amorphous In8Se61S31; r²SCAN+rVV10 (remark: a learned potential made the glass); S_vib at T = 300 K 4.92 k_B per atom; ZPVE 29.4 meV/atom
a-TiO₂–Nb₂O₅ (83 mol% TiO₂, 17 mol% Nb₂O₅); r²SCAN+rVV10 (remark: a learned potential made the glass); S_vib at T = 300 K 2.14 k_B per atom; ZPVE 73.8 meV/atom
a-S₅₄Ge₃₂Sn₁₄; r²SCAN+rVV10 (remark: a learned potential made the glass); S_vib at T = 300 K 4.21 k_B per atom; ZPVE 34.4 meV/atom
a-TiO₂–Nb₂O₅ (83.7 mol% TiO₂, 16.3 mol% Nb₂O₅); r²SCAN+rVV10 (remark: a learned potential made the glass); S_vib at T = 300 K 2.14 k_B per atom; ZPVE 73.9 meV/atom
amorphous Zr₅₄Ti₂₄Ni₂₂ alloy; DFT (r2SCAN) (remark: a learned potential made the glass); S_vib at T = 300 K 4.43 k_B per atom; ZPVE 27.4 meV/atom
a-Si₀.₉B₀.₁O₁.₄₂N₀.₃₅; r²SCAN+rVV10 (remark: a learned potential made the glass); S_vib at T = 300 K 1.56 k_B per atom; ZPVE 109 meV/atom
amorphous Co₅₉Fe₂₈Y₁₃ alloy; DFT (r2SCAN) (remark: a learned potential made the glass); S_vib at T = 300 K 3.80 k_B per atom; ZPVE 33.7 meV/atom
amorphous C32Si29N26H13 at 2.337 g/cm³; r²SCAN+rVV10 (remark: a learned potential made the glass); S_vib at T = 300 K 1.125 k_B per atom; ZPVE 140 meV/atom